| formula | symmetry | theory | VBM offset between the two spin channels [eV] | onset of opposite-spin states above the bottom of the conduction band [eV] |
|---|---|---|---|---|
| CsPuF4 | Pnma | r2SCAN+U | 4.16 | 1.60 |
| Sr2CeRhO6 | P21/c | DFT-r2SCAN | 0.25 | 1.30 |
| SrAgZn2F8 | I-4 | DFT-r2SCAN | 0.22 | 4.01 |
| SrCo(SeO4)2 | R-3 | r2SCAN+U | 0.32 | 0.08 |
| AgV2(PO4)(P2O7) | C2/c | r2SCAN+U | 1.03 | 1.23 |
| monoclinic red prussiate of potash | - | DFT-r2SCAN | 0.59 | 3.22 |
| La6CoSn2S14 | P3 | DFT-r2SCAN | 0.00 | 0.87 |